DFT results

Calculations on I6 In1 Na1 Sr2 [R3, no. 146] with r²SCAN+rVV10 yield a quadrupole coupling size (In) of 19.9 MHz and a highest NQR line (In) of 3.32 MHz. Calculations on Bi1 Cl6 Li1 Sn1 [P-31c, no. 163] with r²SCAN+rVV10 yield a quadrupole coupling size (Cl) of 19.5 MHz and a highest NQR line (Cl) of 10.7 MHz.